Computed values

r2SCAN+rVV10 predicts that La3Te [Pnma] has a calculated energy gap of 0.00 eV.
HSE06 predicts that TlMoBr₅ [P1̄] has a calculated energy gap of 0.93 eV.
PBEsol gives Lu₈O₈H₇F [R3m] (at 15 GPa) a calculated energy gap of 2.80 eV.
HSE06 predicts that HfZnBi [I4/mmm] (fixed TiZnBi cell) has a calculated energy gap of 0.00 eV.
HSE06 predicts that MgGa₂SnAs₄ [I4̄2m] has a calculated energy gap of 1.17 eV.
HSE06 gives Cu₂P₈Se₃I₂ [Pbcm] a calculated energy gap of 2.19 eV.
TASK predicts that Au₂InGaSeTe₃ [P1] (at 6 GPa) has a calculated energy gap of 1.09 eV.
r2SCAN predicts that MgZnGeO₄ [Imma] has a calculated energy gap of 2.78 eV.
HSE06 predicts that Ag₃TeS₃Cl [R3m] has a calculated energy gap of 2.25 eV.
optB88-vdW gives D022-Mn3Ga [I4/mmm] (-1% uniaxial strain along [001]) a calculated energy gap of 0.00 eV. Experimentally, unstrained Mn3Ga (tetragonal DO22, I4/mmm) has a band gap of 0 eV (a metal, no gap).
PBEsol predicts that YCuS₂ [P3m1] has a calculated energy gap of 1.17 eV.
HSE06 predicts that Bi₃Pt₃O₁₁ [Pn3̄] has a calculated energy gap of 0.00 eV.